First-principles data

[HSEsol] Rb8KNa15Sb8Se32 in I-4: E_form = -0.88 eV atom⁻¹